Simulation summary

At the PET-OMat-S+D3(BJ) (machine-learned potential) level, InGaAlN<sub>3</sub> (Cm) shows a unit cell volume of 297.6 Å³ and a number of atoms in the cell of 24.
At the r2SCAN+rVV10 level, Sr<sub>2</sub>MgP<sub>2</sub> (Cmc2<sub>1</sub>) shows a unit cell volume (20 atoms) of 533.0 Å³.
According to r2SCAN, MnRhIr (P4/mmm) has a unit cell volume (36 atoms) of 490.3 Å³.
According to PBE, KCuO (I4/mmm) has a unit cell volume (Z = 8) of 494.0 Å³ and a volume per atom of 20.58 Å³.
At the r2SCAN+rVV10 level, SbNS<sub>2</sub>Cl<sub>6</sub> (Immm) shows a unit cell volume of 504.0 Å³, a number of atoms in the cell of 20 and a volume per atom of 25.20 Å³.
At the EAM (force field) level, Pt<sub>3</sub>Cu<sub>2</sub> (R-3m) shows a unit cell volume (hexagonal axes) of 205.8 Å³ and a number of formula units Z of 3.
According to HISS, YTiPt6 (P4/mmm) has a unit cell volume of 126.6 Å³, a number of atoms in the cell of 8 and a volume per atom of 15.83 Å³.
At the rigid-ion Morse (force field) level, Ba<sub>2</sub>Sc<sub>2</sub>O<sub>5</sub> (P4/mmm) shows a unit cell volume (9 atoms) of 143.3 Å³ and a volume per atom of 15.92 Å³.
According to r2SCAN, NaCu<sub>2</sub>TaS<sub>4</sub> (Ama2) has a unit cell volume of 770.2 Å³ and a number of atoms in the cell of 32.
According to r2SCAN, Ti<sub>4</sub>C<sub>3</sub>N (Pm-3m) has a unit cell volume of 79.60 Å³ and a number of atoms in the cell of 8.
At the PBEsol level, TaWIr<sub>2</sub> (P4/mmm) shows a unit cell volume of 60.70 Å³, a number of formula units Z of 1 and a volume per atom of 15.17 Å³.
At the LDA level, AlBSb<sub>2</sub> (R3m) shows a unit cell volume (hexagonal axes, Z = 3) of 278.3 Å³.
At the r2SCAN level, La<sub>3</sub>Zn<sub>4</sub>Sn<sub>4</sub> (C2/m) shows a unit cell volume of 550.0 Å³ and a number of atoms in the cell of 22.
At the PET-OMat-S (machine-learned potential) level, Ti<sub>4</sub>RuPd (P4/mmm) shows a unit cell volume of 94.12 Å³ and a number of formula units Z of 1.
At the MACE-MPA-0 (machine-learned potential) level, Zn5HgSe4Te2 (P31m) shows a unit cell volume (12 atoms) of 320.5 Å³.
At the HSE12s level, Hf2S (P-3m1) shows a unit cell volume of 57.98 Å³ and a number of atoms in the cell of 3.